Computed values

* RbFeIrAs2 (I-4m2): HSEsol (remark: doubtful: it relaxed to a cell whose proportions differ from the given one's by over 8%) average volume per atom 21.3 A^3/atom
* tetragonal AgPdTe (No. 129): r2SCAN average volume per atom 20.6 A^3/atom